DFT results

crystal & symmetry & case & measured & theory & remark & result \\
\hline
Ge3ZrO8 & P-42m & - & - & DFT (PBEsol) & - & formation energy per atom -2.0 eV per atom \\
Mg3CdTe4 & P-43m & holes & - & PBEsol on HSE06 bands + SOC & - & total density-of-states effective mass at 300 K 1.3 m_0; band-edge effective density of states at T = 300 K 3.6 ×10¹⁹ per cm³; modelled thermopower at 300 K for a carrier density of 1 × 10¹⁸ cm⁻³ 490 uV/K; modeled maximum power factor at 300 K 7.5 μW/(cm K²); ε_inf 5.40; low-frequency dielectric constant ε(0) 7.9 \\
hexagonal Y4MnOS6 & P6_3mc, No. 186 & - & - & DFT (r2SCAN) & - & formation energy per atom -2.4 eV per atom \\
tetragonal intermetallic La2PdAl & P4/mmm, No. 123 & - & - & DFT (r2SCAN) & - & ε″ (interband, 3 eV) 11; ε″ (interband, 5 eV) 9.0 \\
orthorhombic Cu2SiS3 & Cmc2_1, No. 36 & -2% [100] uniaxial strain & Cu2SiS3 (high-temperature form, Cmc21): a = 3.684, c = 6.004 Å (298 K, on the paper's own axes); unstrained Cu2SiS3 (high-temperature form, Cmc21): density 3.81 g/cm³ & DFT (r2SCAN) & - & unit-cell edge length a 10.69 Å; cell parameter along the b axis 6.404 Å; length of lattice vector c 6.062 Å; density ρ 4.023 g/cm^3; mean nearest-neighbor separation 2.167 Å; d_min(Si–first shell) 2.092 Å \\
Ga2CO & P-4m2 & - & - & HISS & - & volume 12 Å^3/atom \\
hexagonal intermetallic Ca3Mg5Ag & P-62m, No. 189 & - & - & DFT (r2SCAN) & - & dNN(Mg–Ag) 2.90 Å; closest Mg–Mg contact distance 3.18 Å; dNN(Ca–Ag) 3.21 Å \\
C24H24CuN6O8S2 & P-1 & - & - & r²SCAN+rVV10 & - & dNN(H–O) 0.98 Å; dNN(N–H) 1.02 Å; dNN(H–C) 1.08 Å; closest N–N contact distance 1.26 Å; closest C–C contact distance 1.38 Å; dNN(O–S) 1.46 Å \\
zinc-blende SiGe & F-43m, No. 216 & defect pair of interstitial F and B incorporated on the Si sublattice, chemically ordered alloy & - & DFT (r2SCAN) & B_Si–F_i(0) can rearrange into a lower defect; B_Si–F_i can rearrange into a lower defect; B_Si(-1) can rearrange into a lower defect; F_i(+1) can rearrange into a lower defect; F_i can rearrange into a lower defect & binding energy ((B_Si–F_i)⁰ from B_Si⁻ + F_i⁺, positive if bound) 0.50 eV \\
monoclinic Sr5Cr3O12F & P2_1, No. 4 & - & - & r²SCAN+U & - & effective mass of holes at 30° to the bc-plane normal 17 m_0 \\
Fe3Al & I4/mmm & - & - & DFT (PBEsol) & - & volume 11 Å^3/atom \\
tetragonal AgHg2AlTe4 (silver mercury aluminum telluride) & I-42m, No. 121 & (110) surface, AgAlTe2 termination above Te and, on the other side, Te termination above 2 Hg & - & r²SCAN+rVV10 & - & average surface energy of the two slab faces 0.35 J/m²; half the trace of the mean surface stress tensor (tensile positive) 0.4 N/m \\
monoclinic AgSn5Te6 (silver tin telluride) & C2/m, No. 12 & - & - & r²SCAN+rVV10 & - & product of resistivity and electron mean free path along the least favourable axis 34.2 ×10⁻¹⁶ Ω m² \\
tetragonal Sn2SbTe & I4_1/amd, No. 141 & - & - & r²SCAN+rVV10 & - & DOS at EF 0.37 per eV per atom \\
film of Ga2AsP(100) [zincblende (110)] on CuInS2(110) & - & - & - & hybrid DFT (HSE06) & not checked against measurements & valence band offset (Ga2AsP relative to CuInS2) 0.33 eV; conduction band offset (Ga2AsP relative to CuInS2) 0.91 eV \\
orthorhombic La4SbS3 & Pmmm, No. 47 & - & - & r²SCAN+rVV10 & - & CIE L* 52; a* coordinate in CIELAB color space -4; b* (CIELAB color) -8; C*ab 9 \\
monoclinic Ca2(O2)Br2 & C2/m, No. 12 & - & - & hybrid DFT (HSE06) & - & calculated bandgap 4.5 eV \\
orthorhombic TlFeO3 (thallium iron oxide) & Pnma, No. 62 & - & - & r²SCAN+U & - & hole effective mass along the a axis 0.64 m_0; hole eff. mass (c direction) 1.1 m_0; mh* (∥ b) 17 m_0 \\
Na3NdBi2S6 & C2/m & - & - & DFT (r2SCAN) & 4f levels left out & formation energy relative to the convex hull 0.0 meV/atom; density ρ 4.73 g/cm^3; formation enthalpy with spin-orbit coupling -1.230 eV per atom \\
orthorhombic Ba3Ti2O7 (barium titanium oxide) & Fmm2, No. 42 & C incorporated on the O sublattice, Wyckoff 16e, fractional coordinates (0.24, 0.09, 0.27), defect formation energy minimized over allowed chemical potentials & - & r²SCAN with HSE06 band edges & - & defect formation energy ΔHD,q (q = -1, EF = EV) 6.55 eV; defect formation energy ΔHD,q (q = -2, EF = EV) 9.36 eV \\
Pd5B2(100)/Fe2O3(01-12) & - & - & - & r²SCAN+rVV10 & - & d_min (film–substrate) 1.37 Å; interfacial dipole shift 0.22 eV \\
monoclinic TaW3S7Se & Pm, No. 6 & Cl incorporated on the S sublattice (site 5 of 7), 1 of 28 replaced & - & HSE06+D3(BJ) & doubtful: it includes the strain energy of another functional's geometry & ΔE_sub -0.2 eV \\
orthorhombic intermetallic VW2Mo & Immm, No. 71 & - & - & DFT (r2SCAN) & - & CIE L* 80; a* coordinate in CIELAB color space 1; b* (CIELAB color) 0.00; C*ab 1 \\
La(111) on Mo2B(101) (CuAl2 structure) & - & - & - & r²SCAN+rVV10 & - & reversible work per unit area to separate the interface into two free surfaces 3.36 J/m²; adhesion work (no more than twice the surface energy of the metal) 1.70 J/m²; contact angle θ 0 degrees; film–substrate separation 2.09 Å \\
tetragonal ScPt2Si2 (scandium platinum silicide) & P4/nmm, No. 129 & - & - & vdW-DF2 & - & DOS near EF (about ±0.4 eV) 0.482 states/eV per atom \\
rhombohedral MgSnF6 (magnesium hexafluorostannate) & R-3, No. 148 & p-type transport & - & r²SCAN + SOC & The holes are so heavy that they may hop rather than move in bands, which the calculation assumes & maximum PF/τ at 300 K 17 ×10¹⁰ W/(m K² s); maximum PF/τ at 600 K 18 ×10¹⁰ W/(m K² s); maximum PF/τ at 900 K 16 ×10¹⁰ W/(m K² s) \\
tetragonal LaMg2SnN (lanthanum magnesium tin nitride) & P4/mmm, No. 123 & - & - & DFT (r2SCAN) & - & plasma frequency 1.81 eV; rms electron group velocity at EF 6.33 ×10⁵ m/s; interconnect figure of merit ρλ 99.9 ×10⁻¹⁶ Ω m²; minimum plasma frequency 0.98 eV; largest principal plasma frequency 2.11 eV; product of resistivity and electron mean free path along the most favourable axis 76.5 ×10⁻¹⁶ Ω m² \\
S-Se-P glass (24 at.% Se and 13 at.% P, balance S) & - & - & - & r²SCAN+rVV10 & a learned potential made the glass & density ρ 2.57 g/cm^3 \\
SnGeS2 & Pmc21 & at 300 K & - & r²SCAN+rVV10 & - & wavenumber below which modes carry 50% of the heat in a polycrystal with 100 nm grains 61 cm⁻¹; wavenumber below which modes carry 90% of the heat in a polycrystal with 100 nm grains 125 cm⁻¹ \\
monoclinic HfZr7N8 (hafnium zirconium nitride) & C2/m, No. 12 & C incorporated on the N sublattice (site 4 of 4), 1 of 24 replaced & - & SevenNet-l3i5 (machine-learned potential) & - & ΔE_sub 1.4 eV \\
cubic Zn4P6N12Te & I-43m, No. 217 & (110) surface, half a layer of P termination above 2 N, from the bulk band edges & - & DFT (r2SCAN) & - & surface ionization energy 7.2 eV \\
SbTe2Se6 & C2/m & (20-1) surface & - & r²SCAN+rVV10 & - & E_surf 0.2 J/m² \\